DFT results

Gd₃BiO₃ (space group C2/m)
functional: Boltzmann equation in r²SCAN
relative coherence contribution to the lattice thermal conductivity at 300 K (r2SCAN): 8.00 %
mode-averaged phonon linewidth normalized by frequency at 300 K with the r2SCAN meta-GGA: 3.2 %